Calculated properties

With DFT-r2SCAN, we obtain for AgCd2GaS4 in I-42m a vibrational free energy F_vib at T = 50 K of 33 meV atom⁻¹, a vibrational free energy F_vib at T = 100 K of 28 meV atom⁻¹, a vibrational free energy F_vib at T = 200 K of 6 meV atom⁻¹, a vibrational free energy F_vib at T = 298 K of -26 meV atom⁻¹, a vibrational free energy F_vib at T = 600 K of -166 meV atom⁻¹ and a vibrational free energy F_vib at T = 1000 K of -410 meV atom⁻¹.
With DFT-r2SCAN, we obtain for La4TiSn8 in Pmm2, no. 25 an average QTAIM atomic volume of La of 24.7 Å^3, an average QTAIM atomic volume of Ti of 14.6 Å^3 and an average QTAIM atomic volume of Sn of 33.2 Å^3.
With r2SCAN+U, we obtain for graftonite-type Fe3(PO4)2 a formation energy of -2.14 eV atom⁻¹.
Calculations on neutral V(Zn) (site 1 of 3) in ordered Cd0.25Zn0.75Te in P1, no. 1 (32 atoms per supercell, pure elements as reference) with DFT-HSE06 (remark: doubtful: it includes the strain energy of another functional's geometry) yield an E_f of 3.34 eV.
Calculations on F(O) in Sr2Sb2O2Se3 in C2/m, no. 12 (defect formation energy minimized over growth conditions) with r2SCAN with HSE06 band edges (remark: By its imaginary polar vibration the perfect crystal would distort at 0 K, and these numbers are for the undistorted form) yield an E_form (EF at midgap) of 1.05 eV.
With DFT-r2SCAN, we obtain for VO2F in Cc, no. 9 a theoretical density of 3.48 g/cm^3, an energy above the convex hull of competing phases of 3 meV atom⁻¹ and a cohesive energy per atom of 5.45 eV atom⁻¹.
With r2SCAN+U+rVV10, we obtain for HgMnI2 in R-3m an average QTAIM atomic volume of Hg of 42.9 Å^3, an average QTAIM atomic volume of Mn of 13.4 Å^3 and an average QTAIM atomic volume of I of 41.4 Å^3.
Calculations on MgGa2O4 in P4122 with DFT-HSE06 yield a calculated Eg^dir of 4.90 eV and a calculated band gap with SOC of 4.76 eV.